We ran DFT-r2SCAN on Tl5Cu14Se10 in C2/m and found that its CIELAB lightness L* is 67, its colour parameter a* is 0.00, its CIE 1976 b* coordinate is 1 and its metric chroma C*ab is 1.
We ran DFT-r2SCAN on ordered Hf0.625Zr0.375 in Pmm2 and found that its CIELAB lightness L* is 82, its colour parameter a* is -3, its CIE 1976 b* coordinate is 2 and its metric chroma C*ab is 4.
When SnIn2La3 in P-3m1 is calculated with DFT-r2SCAN, the CIELAB lightness L* is 81, the colour parameter a* is 3, the CIE 1976 b* coordinate is 3 and the metric chroma C*ab is 4.
When Sn3RuSr in I4mm is calculated with DFT-r2SCAN, the CIELAB lightness L* is 76, the colour parameter a* is 1, the CIE 1976 b* coordinate is 3 and the metric chroma C*ab is 3.
When In3Y7N2 in Cmmm is calculated with DFT-r2SCAN, the CIELAB lightness L* is 76, the colour parameter a* is 2, the CIE 1976 b* coordinate is 0.00 and the metric chroma C*ab is 2.
When Zn6Cu2Ni in P-3m1 is calculated with DFT-r2SCAN, the CIELAB lightness L* is 83, the colour parameter a* is -4, the CIE 1976 b* coordinate is -3 and the metric chroma C*ab is 5.
We ran DFT-r2SCAN on IrRh3La2Si4 in P-4m2 and found that its CIELAB lightness L* is 72, its colour parameter a* is 2, its CIE 1976 b* coordinate is 2 and its metric chroma C*ab is 3.
When Sc5PdAg4 in P4/mmm is calculated with DFT-r2SCAN, the CIELAB lightness L* is 66, the colour parameter a* is 10, the CIE 1976 b* coordinate is 3 and the metric chroma C*ab is 11.